compound, space group, theory, remark, result
orthorhombic CaMnO4B, Pnma, r²SCAN+U, -, mean local plus induced spin moment per Mn atom 4 μ_B
tetragonal AlFe2Si, P4/mmm, r2SCAN, -, mean local plus induced spin moment per Fe atom 0.18 μ_B
hexagonal FeBa3N3, P63/m, r2SCAN, "With all its spins parallel, the crystal lies 53 meV per spin above this order in r2SCAN, which is far more than in the model. So its spins don't follow the model, and none of these values can be relied on", mean local plus induced spin moment per Fe atom 2.17 μ_B
tetragonal MoFr2OCl5, I4mm, r²SCAN+U+rVV10, -, mean local plus induced spin moment per Mo atom 1 μ_B
monoclinic NiB2O4, C2/c, r²SCAN+U, -, mean local plus induced spin moment per Ni atom 2 μ_B
trigonal VZrCl6, P-31c, r²SCAN+U+rVV10, -, mean local plus induced spin moment per V atom 3 μ_B
monoclinic VRuAgO6, C2/c, r2SCAN, -, mean local plus induced spin moment per Ag atom 0.45 μ_B; mean local plus induced spin moment per Ru atom 2.29 μ_B
monoclinic Ti2CuSe4, C2/m, r2SCAN, -, mean local plus induced spin moment per Ti atom 0.43 μ_B